Within r2SCAN shifted to the HSE06 gap, SrLa5F17 in Cm is found to have a n(0) of 1.58, a clamped-ion dielectric permittivity ε(∞) of 2.49, a refractive index at a wavelength of 589 nm of 1.59, an optical birefringence (λ → ∞) of 0.008, a birefringence Δn at 589 nm of 0.008 and an Abbe no. of 93.
Within r2SCAN shifted to the HSE06 gap, Bi1 La2 O6 Rh1 in P21/c is found to have a n(0) of 2.46, a clamped-ion dielectric permittivity ε(∞) of 6.06, a refractive index at a wavelength of 589 nm of 2.64, an optical birefringence (λ → ∞) of 0.094, a birefringence Δn at 589 nm of 0.121 and a direct absorption onset at α = 1 μm⁻¹ of 2.76 eV.
Within r2SCAN+rVV10 shifted to the HSE06 gap, C3H4BrN3O3Pb in Pna21 is found to have a n(0) of 1.86, a clamped-ion dielectric permittivity ε(∞) of 3.47, a refractive index at a wavelength of 589 nm of 1.91, an optical birefringence (λ → ∞) of 0.081, a birefringence Δn at 589 nm of 0.091 and an Abbe no. of 28.
Within r2SCAN shifted to the HSE06 gap with spin–orbit coupling, Al1 Bi2 Cl1 S4 in C2/m is found to have a n(0) of 2.97, a clamped-ion dielectric permittivity ε(∞) of 8.85, a refractive index at a wavelength of 589 nm of 3.41, an optical birefringence (λ → ∞) of 0.229, a birefringence Δn at 589 nm of 0.342 and a direct absorption onset at α = 1 μm⁻¹ of 2.31 eV.
Within r2SCAN shifted to the HSE06 gap, F6 H1 K1 Pb1 in P1 is found to have a n(0) of 1.48, a clamped-ion dielectric permittivity ε(∞) of 2.20, a refractive index at a wavelength of 589 nm of 1.50, an optical birefringence (λ → ∞) of 0.074, a birefringence Δn at 589 nm of 0.078 and an Abbe no. of 44.
C8H8Cl2CuNO2 in P-1 was studied in r2SCAN+rVV10 shifted to the HSE06 gap, where its n(0) equals 1.86, its clamped-ion dielectric permittivity ε(∞) equals 3.45, its refractive index at a wavelength of 589 nm equals 1.95, its optical birefringence (λ → ∞) equals 0.298, its birefringence Δn at 589 nm equals 0.368 and its Abbe no. equals 10.
K2UO2(C2O4)(SO4)·3H2O in P-1 was studied in r2SCAN+U shifted to the HSE06 gap, where its n(0) equals 1.58, its clamped-ion dielectric permittivity ε(∞) equals 2.51, its refractive index at a wavelength of 589 nm equals 1.60, its optical birefringence (λ → ∞) equals 0.032, its birefringence Δn at 589 nm equals 0.041 and its Abbe no. equals 37.
Within r2SCAN+U shifted to the HSE06 gap, F7 Li3 Ni2 in Cmc21 is found to have a n(0) of 1.48, a clamped-ion dielectric permittivity ε(∞) of 2.19, a refractive index at a wavelength of 589 nm of 1.49, an optical birefringence (λ → ∞) of 0.004, a birefringence Δn at 589 nm of 0.004 and an Abbe no. of 77.
Within r2SCAN shifted to the HSE06 gap, zincospiroffite (Zn2Te3O8) is found to have a n(0) of 2.01, a clamped-ion dielectric permittivity ε(∞) of 4.05, a refractive index at a wavelength of 589 nm of 2.07, an optical birefringence (λ → ∞) of 0.138, a birefringence Δn at 589 nm of 0.155 and an Abbe no. of 27.
Within r2SCAN+rVV10 shifted to the HSE06 gap, TlBaPuCl6 in P-31c is found to have a n(0) of 1.68, a clamped-ion dielectric permittivity ε(∞) of 2.83, a refractive index at a wavelength of 589 nm of 1.70, an optical birefringence (λ → ∞) of 0.050, a birefringence Δn at 589 nm of 0.053 and an Abbe no. of 46.
Within r2SCAN+U shifted to the HSE06 gap, lithium iron silicate (Li2FeSiO4) in Pmn21 is found to have a n(0) of 1.70, a clamped-ion dielectric permittivity ε(∞) of 2.90, a refractive index at a wavelength of 589 nm of 1.73, an optical birefringence (λ → ∞) of 0.009, a birefringence Δn at 589 nm of 0.010 and an Abbe no. of 45.
Within r2SCAN+rVV10 shifted to the HSE06 gap, C15H9I2N in P-1 is found to have a n(0) of 1.96, a clamped-ion dielectric permittivity ε(∞) of 3.83, a refractive index at a wavelength of 589 nm of 2.04, an optical birefringence (λ → ∞) of 0.403, a birefringence Δn at 589 nm of 0.480 and an Abbe no. of 15.